Computed values

Fe₃Cu₄In [No. 47] / DFT (LDA) (remark: another spin order may be lower) / total spin moment 6.85 μB/formula unit
Ca₂Rh₃Co [No. 166] / vdW-DF-cx (remark: another spin order may be lower) / net moment 1.58 μB/formula unit